## Zn3InAl5Se12 (No. 5)
r²SCAN+rVV10 results
unit cell volume: 1018 Å³
number of formula units Z: 2

## Ge2Si (No. 63)
r2SCAN meta-GGA results
unit-cell volume (Z = 8): 523.4 Å³

## HfZrO4 (No. 113)
DFT (PBEsol) results
volume of the conventional unit cell: 151.1 Å³
number of atoms in the cell: 12

## ZrW2AlC2 (No. 194)
DFT (PBEsol) results
unit cell volume (12 atoms): 154.8 Å³

## Mg4FeO5 (No. 2)
r²SCAN+U results
unit cell volume (20 atoms): 190.0 Å³
volume per atom: 9.500 Å³

## WTi2VO8 (No. 12)
PET-OMat-S (machine-learned potential) results
unit cell volume: 266.6 Å³
number of atoms in the cell: 24

## Zn2CoF6 (No. 65)
r²SCAN+U results
unit cell volume: 417.2 Å³
number of atoms in the cell: 36
volume per atom: 11.59 Å³

## Rb7V2F11 (I4/mmm)
r²SCAN+U results
cell volume V (Z = 2): 760.0 Å³

## Y4Sb2Te3 (P-43m)
DFT-LDA results
unit-cell volume (Z = 1): 333.1 Å³
volume per atom: 37.01 Å³

## rutile HfO2 (No. 136)
r²SCAN+rVV10 results
volume of the conventional unit cell (Z = 2): 74.88 Å³

## La3MgIn2 (No. 164)
r2SCAN meta-GGA results
cell volume (12 atoms): 373.8 Å³

## Cs2Au2Br5Cl (No. 42)
DFT (PBE) results
unit cell volume: 1472 Å³
number of formula units Z: 4
volume per atom: 36.79 Å³

## ScTa3O6 (No. 193)
r2SCAN meta-GGA results
volume of the unit cell: 236.0 Å³
number of atoms in the cell: 20

## EuRu2SiP (No. 107)
DFT (PBEsol) results
conventional cell volume: 163.0 Å³
number of atoms in the cell: 10

## Na2YLaO4 (No. 10)
MACE-MPA-0 (machine-learned potential) results
unit cell volume (8 atoms): 123.3 Å³

## NbMoS4 (No. 164)
PBE+D3(BJ) results
unit cell volume (Z = 2): 215.1 Å³